First-principles data

At the r²SCAN+rVV10 level, MnCoP8 (C2) shows a unit cell volume (20 atoms) of 291.8 Å³.